Simulation summary

Q: What does r2SCAN+rVV10 give for TiRu2O7 (space group P42/mmc)?
A: The volume of the unit cell (Z = 2) is 243.0 Å³ and the volume per atom is 12.15 Å³.

Q: What does MACE-MPA-0 (machine-learned potential) give for NaGeNO (space group Pmmn, no. 59)?
A: The volume of the unit cell is 87.75 Å³, the number of atoms in the cell is 8 and the volume per atom is 10.97 Å³.

Q: What does SevenNet-0 (machine-learned potential) give for InAlTe3 (space group P6_3/mmc, no. 194)?
A: The unit cell volume (10 atoms) is 324.2 Å³ and the volume per atom is 32.42 Å³.

Task: estimate the GGA-PBEsol result for SnGe9Si2 (space group P3m1, no. 156).
Answer: unit cell volume 277.8 Å³ and number of atoms in the cell 12